{"formula": "K2SiAs2", "sg": "Ibam, no. 72", "case": "valence-band holes", "xc": "r2SCAN + spin-orbit coupling", "thermoelectric power (TEP) at 300 K with doping of 1e+18 per cubic centimetre [μV K⁻¹]": 558, "thermoelectric power (TEP) at 300 K with doping of 1e+19 per cubic centimetre [μV K⁻¹]": 362, "thermoelectric power (TEP) at 300 K with doping of 1e+20 per cubic centimetre [μV K⁻¹]": 182, "thermoelectric power (TEP) at 300 K with doping of 1e+21 per cubic centimetre [μV K⁻¹]": 60}
{"formula": "barium magnesium fluoride (BaMgF4)", "sg": "Cmc21, no. 36", "case": "conduction electrons", "xc": "r2SCAN + spin-orbit coupling", "thermoelectric power (TEP) at 300 K with doping of 1e+18 per cubic centimetre [μV K⁻¹]": -414, "thermoelectric power (TEP) at 300 K with doping of 1e+19 per cubic centimetre [μV K⁻¹]": -223, "thermoelectric power (TEP) at 300 K with doping of 1e+20 per cubic centimetre [μV K⁻¹]": -74}